Simulation summary

crystal; symmetry; method; density [g/cm³]; energy above competing phases [meV/atom]; cohesive energy [eV/atom]
ZrVO7As; R3, No. 146; DFT-r2SCAN; 3.00; 3; 5.78